Computed values

Task: estimate the G₀W₀@r2SCAN result for GaIO6Zn in P321.
Answer: calculated G0W0 band gap 3.49 eV

Q: What does r2SCAN give for GaSnSr4 in C2/c?
A: The DOS at the Fermi level is 0.33 per eV per atom.

Task: estimate the r2SCAN result for Ir2MoZn in P4/mmm.
Answer: EFG asymmetry parameter η at the Mo site 0.00, electric field gradient Vzz at Zn -0.72 ×10²¹ V/m² and EFG asymmetry parameter η at the Zn site 0.00

Q: What does r2SCAN+SOC give for holes in SrCaSi in Pnma (remark: The undoped crystal's own electrons and holes change the coefficient by 10 μV/K or more up to 10¹⁸ per cm³ at 600 K and up to 10¹⁹ at 900 K, and the second set's often at heavier doping and lower temperature too. Those values, of which some even have their sign reversed, hang on the gap, and on giving electrons and holes the same relaxation time. r2SCAN usually makes a gap too narrow)?
A: The peak τ-scaled power factor σS²/τ at room temperature is 13 ×10¹⁰ W/(m K² s), the peak τ-scaled power factor σS²/τ at 600 K is 25 ×10¹⁰ W/(m K² s) and the peak τ-scaled power factor σS²/τ at 900 K is 33 ×10¹⁰ W/(m K² s).

Task: estimate the r2SCAN+rVV10 result for In2SbTe in P4/mmm.
Answer: bare conduction-electron plasma energy Ep 6.02 eV, minimum principal-axis bare plasma energy ħω_p,min 5.85 eV, ħω of the lowest plasmon 13.88 eV, αs (opaque sample) 39 %, visible light transmittance of a 10 nm film 13 % and spectral width of the indefinite-permittivity range 0.00 eV

Task: estimate the r2SCAN result for AuNScY2 in P4/mmm.
Answer: incompressibility 107 GPa

Q: What does r2SCAN give for La2MgP3Rh4 in P-4m2?
A: The Mg quadrupolar coupling magnitude is 0.685 MHz and the maximum magnesium nuclear quadrupole resonance (NQR) frequency is 0.206 MHz.

Task: estimate the r2SCAN result for Ga2MgPd2 in P4/mbm.
Answer: mean atoms-in-molecules (AIM) charge on Mg 1.58 e, mean atoms-in-molecules (AIM) charge on Pd -0.99 e and mean atoms-in-molecules (AIM) charge on Ga 0.20 e

Task: estimate the r2SCAN+U+rVV10 shifted to the HSE06 gap result for Co(HSeO3)2·2H2O in P21/c.
Answer: refractive index n for 589 nm light polarised at 46° to the c axis 1.71, index of refraction along b at a wavelength of 589 nm 1.82 and refractive index for 589 nm light polarised at an angle of 16° to the a-axis 1.83

Task: estimate the r2SCAN result for Na2LiNpO4 in P2/m.
Answer: energy above the hull (EAH) 21 meV per atom, cohesive energy (E_coh) 5.01 eV/atom, density 5.88 g/cm3 and spin-orbit-corrected formation energy per atom -2.598 eV/atom

Q: What does r2SCAN give for Zn2OSe in I-42d (at 300 K)?
A: The κph is 11 W/m·K, the lattice thermal conductivity without isotope scattering is 12 W/m·K, the κ_lat (grain size 100 nm) is 5.7 W/m·K, the phononic thermal diffusivity is 5.0 mm²/s, the CV/V is 2.24 MJ/(m³ K) and the mode-heat-capacity-weighted average anharmonic linewidth as a percentage of frequency is 1.0.

Task: estimate the r2SCAN result for tugtupite (AlBeClNa4O12Si4) (remark: without LO-TO splitting).
Answer: highest phonon wavenumber at q = 0 (without LO–TO splitting) 1137 cm^-1

Q: What does r2SCAN+rVV10 give for Be4CdTe5 in I-4m2 (T = 300 K)?
A: The median MFP of heat-carrying phonons is 53 nm, the median heat-carrier speed is 1.8 km s⁻¹ and the median lifetime of the phonons responsible for heat conduction is 32 ps.

Task: estimate the PBEsol result for C3HfZr2 in P3m1 (-1.6% (0001) biaxial strain).
Answer: energy relative to the unstrained structure 5.725 meV per atom and avg. in-plane stress (+ = tension) -3.704 GPa

Q: What does r2SCAN give for SrPt5 in P6/mmm?
A: The a-axis resistivity at room temperature is 20 μΩ·cm and the c-axis resistivity at room temperature is 14 μΩ·cm.

Q: What does r2SCAN with HSE06 band edges give for a C interstitial (C_i) in 8H-silicon carbide in P63mc?
A: The transition level ε(+2/+1) measured from the VBM is 1.07 eV and the transition level ε(+2/+1) measured down from the CBM is 1.59 eV.

Q: What does r2SCAN give for S3Sc4 in Cmmm?
A: The mean atoms-in-molecules (AIM) charge on Sc is 1.32 e and the mean atoms-in-molecules (AIM) charge on S is -1.76 e.

Q: What does r2SCAN give for CrFe4Ta5 in P4/mmm?
A: The bare plasma frequency ωpl is 3.97 eV, the rms Fermi velocity ⟨v_F²⟩^(1/2) is 3.88 ×10⁵ m/s, the resistivity–mean free path product (ρλ) is 13.2 ×10⁻¹⁶ Ω m², the minimum plasma energy ħω_p is 3.18 eV, the ωp,max is 4.31 eV and the product of bulk resistivity and mean free path (ρ0λ) along the optimal axis is 11.0 ×10⁻¹⁶ Ω m².

Q: What does r2SCAN give for Nb5RuPt4 in P4/mmm?
A: The mean atoms-in-molecules (AIM) charge on Nb is 1.10 e, the mean atoms-in-molecules (AIM) charge on Ru is -0.99 e and the mean atoms-in-molecules (AIM) charge on Pt is -1.12 e.

Task: estimate the r2SCAN result for AlPd5 in C2/m (at the lattice parameters of Pd5Sn).
Answer: lowest zone-center optical phonon frequency (negative if imaginary) 61.40 cm^-1

Task: estimate the r2SCAN+rVV10 result for C19H11N3 in P-1.
Answer: energy above the hull (EAH) 328 meV per atom, cohesive energy (E_coh) 5.48 eV/atom and density 1.38 g/cm3

Task: estimate the r2SCAN result for Nb3Pd2Rh3 in Pmmm.
Answer: orbital-resolved DOS at EF for Nb 4d (eV⁻¹ per Nb atom) 0.90, orbital-resolved DOS at EF for Rh 4d (eV⁻¹ per Rh atom) 0.68 and orbital-resolved DOS at EF for Pd 4d (eV⁻¹ per Pd atom) 0.39

Task: estimate the HSE06 result for Cl substituting for O (site 3 of 4) in Ag2CuAsO4 in P1 (1 in 16).
Answer: calculated gap between the highest occupied and lowest unoccupied levels 1.530 eV, total magnetic moment per cell 1 Bohr magnetons and maximum site-projected spin moment 0.771 Bohr magnetons

Q: What does r2SCAN give for Rh3B in Cmcm?
A: The incompressibility is 249 GPa.

Task: estimate the r2SCAN+rVV10 result for Al5Ni2Zr (001) in I4/mmm (spin-paired calculation).
Answer: surface energy σ 2.20 J m-2

Q: What does r2SCAN give for Ca3In3Ni2 in C2/m?
A: The ε2^inter(3 eV) is 8.4 and the ε2^inter(5 eV) is 3.8.

Task: estimate the r2SCAN result for Pd3Sr4Zn in Pmm2.
Answer: average atomic basin volume of strontium from Bader analysis 22.0 Å3, average atomic basin volume of palladium from Bader analysis 35.7 Å3 and average atomic basin volume of zinc from Bader analysis 31.4 Å3

Task: estimate the r2SCAN result for Cu3MgZr in Cmcm.
Answer: ρλ along the worst axis 16.8 ×10⁻¹⁶ Ω m²

Task: estimate the r2SCAN+D3(BJ) result for BeFH in I212121.
Answer: static εr 3.6

Q: What does r2SCAN+rVV10 give for Fm-3m Co2MnGe(100) on P4/nmm PbClF(001)?
A: The shortest interatomic distance across the interface is 2.44 angstrom and the interfacial dipole is -0.440 eV.

Q: What does r2SCAN+SOC give for electrons in Ba6ZrS8 in Fm-3m?
A: The 900 K Seebeck coefficient when doped to 1e+18 carriers per cubic centimeter is -692 uV/K, the 900 K Seebeck coefficient when doped to 1e+19 carriers per cubic centimeter is -494 uV/K, the 900 K Seebeck coefficient when doped to 1e+20 carriers per cubic centimeter is -298 uV/K and the 900 K Seebeck coefficient when doped to 1e+21 carriers per cubic centimeter is -119 uV/K.

Q: What does r2SCAN+rVV10 give for Fd-3m CoAl2O4(111) on R-3m RbTmO2(0001)?
A: The work per unit area to separate the interface into two free surfaces is 0.32 J m-2, the shortest interatomic distance across the interface is 2.93 angstrom and the interfacial dipole is 3.18 eV.